First-principles data

Y4SnSb2 (I-42d) | r²SCAN+rVV10 | Y 4d partial density of states at the Fermi level per eV per Y atom 0.69 | Sn 5s partial density of states at the Fermi level per eV per Sn atom 0.007 | Sn 5p partial density of states at the Fermi level per eV per Sn atom 0.13 | Sb 5s partial density of states at the Fermi level per eV per Sb atom 0.008 | Sb 5p partial density of states at the Fermi level per eV per Sb atom 0.091
BaCuTe2S4 (I-42m) | r²SCAN | Ba 5d partial density of states at the Fermi level per eV per Ba atom 0.055 | Cu 3d partial density of states at the Fermi level per eV per Cu atom 0.36 | Te 5s partial density of states at the Fermi level per eV per Te atom 0.058 | Te 5p partial density of states at the Fermi level per eV per Te atom 0.70 | S 3p partial density of states at the Fermi level per eV per S atom 0.33
MnCrBr6 (C2/m) | r²SCAN+U+rVV10 | Mn 3d partial density of states at the Fermi level per eV per Mn atom 0.83 | Cr 3d partial density of states at the Fermi level per eV per Cr atom 0.083 | Br 4p partial density of states at the Fermi level per eV per Br atom 0.52
MgFe5 (F-43m) | r²SCAN | Fe 3d partial density of states at the Fermi level per eV per Fe atom 1.34
La2NiAu3Al4 (P-4m2) | r²SCAN | La 5d partial density of states at the Fermi level per eV per La atom 0.99 | La 4f partial density of states at the Fermi level per eV per La atom 0.079 | Ni 3d partial density of states at the Fermi level per eV per Ni atom 0.69 | Au 5d partial density of states at the Fermi level per eV per Au atom 0.10 | Al 3p partial density of states at the Fermi level per eV per Al atom 0.50
Ca3La3Ge4 (Amm2) | r²SCAN | Ca 3d partial density of states at the Fermi level per eV per Ca atom 0.29 | La 5d partial density of states at the Fermi level per eV per La atom 0.53 | La 4f partial density of states at the Fermi level per eV per La atom 0.047 | Ge 4s partial density of states at the Fermi level per eV per Ge atom 0.004 | Ge 4p partial density of states at the Fermi level per eV per Ge atom 0.15
Mg5Ag (R32) | r²SCAN | Ag 4d partial density of states at the Fermi level per eV per Ag atom 0.020
Sc5Zr5Bi6 (Amm2) | r²SCAN | Sc 3d partial density of states at the Fermi level per eV per Sc atom 0.67 | Zr 4d partial density of states at the Fermi level per eV per Zr atom 0.82 | Bi 6s partial density of states at the Fermi level per eV per Bi atom 0.008 | Bi 6p partial density of states at the Fermi level per eV per Bi atom 0.078